DFT results

## NbWSi<sub>3</sub>C<sub>5</sub> in P3m1, trigonal
PET-OMat-S (machine-learned potential) results
remark: without LO-TO splitting
highest Γ-point phonon frequency: 803 1/cm

## In<sub>3</sub>Pt<sub>2</sub>PdY<sub>2</sub>Gd in Amm2, orthorhombic
r²SCAN results
Gd 5d contribution to N(E<sub>F</sub>) in states per eV per Gd atom: 0.88
Gd 4f contribution to N(E<sub>F</sub>) in states per eV per Gd atom: 0.049
Y 4d contribution to N(E<sub>F</sub>) in states per eV per Y atom: 0.90
Pd 4d contribution to N(E<sub>F</sub>) in states per eV per Pd atom: 0.20
Pt 5d contribution to N(E<sub>F</sub>) in states per eV per Pt atom: 0.19
In 5s contribution to N(E<sub>F</sub>) in states per eV per In atom: 0.031

## Mg<sub>2</sub>BaGe<sub>2</sub> in I4/mmm, tetragonal
HSE06 + spin-orbit coupling results
thermopower S (undoped, T = 300 K): 0 uV/K
thermopower S (undoped, T = 600 K): -4 uV/K
thermopower S (undoped, T = 900 K): -15 uV/K

## BeZnGe2As4 in I-42m, at 600 K
r²SCAN results
intragranular κ<sub>lat</sub> along the a axis (grain size 100 nm): 7.0 W/mK
b-axis lattice thermal conductivity of a single 100 nm grain: 7.0 W/mK
c-axis lattice thermal conductivity of a single 100 nm grain: 4.8 W/mK